First-principles data

| Compound | Functional | Vibrationally corrected HSE06 volume V at T = 300 K [Å^3/atom] | Fraction of the positive contribution to thermal expansion canceled by modes with negative Grüneisen parameters at 300 K (HSE06) [%] |
|---|---|---|---|
| defect chalcopyrite ZnGa2S4 | first-order quasi-harmonic phonons in HSE06 (with r2SCAN's k-mesh correction) | 21.47 | 2 |